Computed values

compound  symmetry  functional  result
S6SnZr2  C2/m, #12  rVV10  unit cell volume 423.4 Å³; number of formula units Z 2
WRu2Cu  Cmcm  HSE  unit cell volume 218.8 Å³; number of atoms in the cell 16; volume per atom 13.67 Å³
BeGa2GeN4  Pmn21  r²SCAN  unit cell volume (Z = 2) 164.3 Å³; volume per atom 10.27 Å³
BaCuNd2O5  P4/mbm, #127  r²SCAN+U+rVV10  unit cell volume (Z = 2) 260.3 Å³; volume per atom 14.46 Å³
CsNb2O7Tl  P4/mmm, #123  MACE-MPA-0 (machine-learned potential)  unit cell volume (Z = 1) 184.9 Å³
S5SeZn6  P3m1, #156  GGA-PBEsol  unit cell volume 235.9 Å³; number of atoms in the cell 12; volume per atom 19.66 Å³
HNbSSe  R3m, #160  PET-OMat-S+D3(BJ) (machine-learned potential)  unit cell volume (hexagonal axes) 186.3 Å³; number of formula units Z 3
RbScGeBr6  P312  PET-MAD-S 1.6+D3(BJ) (machine-learned potential)  unit cell volume 321.4 Å³; number of formula units Z 1; volume per atom 35.72 Å³